Simulation summary

monoclinic YLuLi₂O₄ (P2₁, No. 4) was studied in hybrid DFT (HSE06), where its unit cell volume (Z = 2) equals 171.2 Å³.
triclinic O₄Al₄F₁₆ (P-1, No. 2) was studied in r²SCAN+rVV10, where its unit cell volume equals 268.6 Å³ and its number of formula units Z equals 1.
Within hybrid DFT (HSE06), monoclinic Zn₃Hg₂Se₃Te₂ (Cm, No. 8) is found to have a unit cell volume of 555.2 Å³ and a number of formula units Z of 2.
Within hybrid DFT (HSE06), rhombohedral MgHfO₃ (magnesium hafnate) (R-3, No. 148) is found to have a unit cell volume (hexagonal axes) of 344.6 Å³ and a number of atoms in the cell of 30.
Within DFT (r2SCAN), monoclinic In₅Au₆Ca (C2/m, No. 12) is found to have a unit cell volume of 537.1 Å³ and a number of formula units Z of 2.
Within MACE-MPA-0 (machine-learned potential), stillwellite-type calcium borophosphate is found to have a unit cell volume (24 atoms) of 264.0 Å³ and a volume per atom of 11.00 Å³.
triclinic Ti₂Hf₂Te₃S₃Se₂ (P1, No. 1) was studied in r²SCAN+D3(BJ), where its unit cell volume equals 298.4 Å³ and its number of atoms in the cell equals 12.
trigonal Pb₃Al₂La₂Ge (P3m1, No. 156) was studied in DFT (r2SCAN) (remark: doubtful: it relaxed to a cell whose proportions differ from the given one's by over 8%), where its unit cell volume (Z = 1) equals 229.1 Å³.
Within DFT (PBE), PtNiCu2Al4 (Pmm2) is found to have a unit cell volume of 107.5 Å³, a number of atoms in the cell of 8 and a volume per atom of 13.44 Å³.
tetragonal Ru₄WSc₂Lu (P4/mmm, No. 123) was studied in DFT (r2SCAN), where its unit cell volume (8 atoms) equals 131.3 Å³.
monoclinic K₄P₂O₆·4H₂O (Cc, No. 9) was studied in DFT (r2SCAN), where its unit cell volume equals 1164 Å³, its number of atoms in the cell equals 96 and its volume per atom equals 12.13 Å³.
Within r²SCAN+rVV10, C8H4N16O2 (P21/c) is found to have a unit cell volume (Z = 2) of 652.8 Å³ and a volume per atom of 10.88 Å³.
Within optPBE-vdW, La4InSnGe4 (P4/m) is found to have a unit cell volume (Z = 1) of 270.1 Å³.
Within DFT (PBE), Si2H3 (Cmce) is found to have a unit cell volume of 708.0 Å³ and a number of formula units Z of 8.
Within DFT (r2SCAN), tetragonal PdZr₂Sb₃ (P-4m2, No. 115) is found to have a unit cell volume of 135.4 Å³ and a number of formula units Z of 1.
Within DFT (r2SCAN), hexagonal La₄NS₃Cl₃ (P6₃mc, No. 186) is found to have a unit cell volume of 544.5 Å³ and a number of formula units Z of 2.